We ran r2SCAN+rVV10 on P213 RhSi(110) on Fd-3m Si(110) (remark: this method failed a lab check: work of separation) and found that its separation work is 2.50 J/m².
When SrMoO₄(001) (I4₁/a) with an Y₂MoO₆(100) (C2/c) overlayer is calculated with r2SCAN+rVV10, the separation work is 1.02 J/m², the shortest interfacial contact distance is 2.31 angstrom and the dipole-induced potential shift at the interface is 0.02 eV.